Computed values

When mobile electrons in orthorhombic Sb₂SeS₂ in #62 is calculated with HSE06+SOC, the maximum PF/τ at 300 K with a Seebeck coefficient of at least 100 μV/K in magnitude is 40 ×10¹⁰ W/(m K² s).

We ran DFT (r2SCAN) on monoclinic Pd₂Ni₂Ti₂HfAs₄ in #6 and found that its average volume of hafnium atoms by Bader partitioning is 13.3 Å³, its average volume of titanium atoms by Bader partitioning is 10.3 Å³, its average volume of nickel atoms by Bader partitioning is 12.6 Å³, its average volume of palladium atoms by Bader partitioning is 18.3 Å³ and its average volume of arsenic atoms by Bader partitioning is 20.2 Å³.